LiP (space group P3221); r²SCAN+D4; total magnetic moment 0.00 μB/formula unit
WBeB (space group I41md); DFT (PBEsol); total magnetic moment 0.00 μB/formula unit
PdTi$_2$Te$_4$ (space group C2/m, No. 12); r2SCAN meta-GGA; total magnetic moment 0.00 μB/formula unit
vacancy-ordered double perovskite Cs$_2$CrI$_6$ (space group Fm$\bar{3}$m, No. 225); r²SCAN+U+rVV10; total magnetic moment 0.00 μB/formula unit
Fe3Ni (space group P63/mmc); r2SCAN meta-GGA (remark: not the ground state); total magnetic moment 9.39 μB/formula unit
SmPdAs (space group P63mc); r2SCAN meta-GGA (remark: 4f moments left out); total magnetic moment 0.00 μB/formula unit
Fe$_3$Co (space group Immm, No. 71); r2SCAN meta-GGA; total magnetic moment 9.90 μB/formula unit
Mg$_4$N$_2$S (space group R$\bar{3}$m, No. 166); r²SCAN+rVV10; total magnetic moment 0.00 μB/formula unit
LaAlO$_3$ (lanthanum aluminate) (space group R$\bar{3}$, No. 148); r2SCAN meta-GGA; total magnetic moment 0.00 μB/formula unit
K$_4$CaU$_3$O$_{12}$ (space group Im$\bar{3}$m, No. 229); r2SCAN meta-GGA; total magnetic moment 0.00 μB/formula unit
InP3O9 (space group Cc); r2SCAN meta-GGA; total magnetic moment 0.00 μB/formula unit
PdCu3Zn4 (space group Im-3m); r2SCAN meta-GGA; total magnetic moment 0.00 μB/formula unit
Ti$_4$NbAl (space group Pmma, No. 51); r2SCAN meta-GGA; total magnetic moment 0.00 μB/formula unit
CuInSn$_2$SiN$_4$ (space group P2$_1$/c, No. 14); r²SCAN+rVV10; total magnetic moment 0.00 μB/formula unit
Sc$_3$S$_2$ (space group R$\bar{3}$m, No. 166); r²SCAN+rVV10; total magnetic moment 0.98 μB/formula unit
MnVO$_4$·H$_2$O (space group C2/c, No. 15); r²SCAN+U; total magnetic moment 0.00 μB/formula unit
La$_5$O$_2$NS$_4$ (space group C2/m, No. 12); HSE06+D3; total magnetic moment 0.00 μB/formula unit
K$_2$MoO$_4$ (potassium molybdate) (space group Pnma, No. 62); r2SCAN meta-GGA; total magnetic moment 0.00 μB/formula unit
TlAgTe (space group F$\bar{4}$3m, No. 216); DFT (PBEsol); total magnetic moment 0.00 μB/formula unit
Ag$_2$CdZn$_3$Ga$_2$S$_8$ (space group P1, No. 1); r²SCAN+rVV10; total magnetic moment 0.00 μB/formula unit
ScLaBiFeO$_6$ (space group R3, No. 146); DFT (PBEsol) (remark: not the ground state); total magnetic moment 5.0 μB/formula unit
Cu$_2$Be (space group I4/mcm, No. 140); DFT (PBE); total magnetic moment 0.00 μB/formula unit
CuPtAsS$_2$ (space group Cmc2$_1$, No. 36); DFT (PBE); total magnetic moment 0.00 μB/formula unit
Cu$_2$O(O$_2$) (space group P2/c, No. 13); r²SCAN+U; total magnetic moment 0.00 μB/formula unit
Gd$_2$CF$_2$ (space group P$\bar{3}$m1, No. 164); DFT (PBEsol) (remark: other calculations of this phase find no net moment); total magnetic moment 14.00 μB/formula unit
BS$_2$ (boron disulfide) (space group P2$_1$/c, No. 14); r2SCAN meta-GGA; total magnetic moment 0.00 μB/formula unit